Simulation summary

B$_{2}$CoEu$_{2}$O$_{6}$ (C2/m) by r2SCAN+U -> mean spins with what they induce (Eu) 6.98 μB, mean spins with what they induce (Co) 2.97 μB
O$_{6}$OsScY (P-31c) by r2SCAN -> mean spins with what they induce (Os) 1.98 μB
CrCuS$_{4}$Zr (P2/m) by r2SCAN -> mean spins with what they induce (Cr) 3 μB
F$_{5}$MoORb$_{2}$ (I4mm) by r2SCAN+U -> mean spins with what they induce (Mo) 1 μB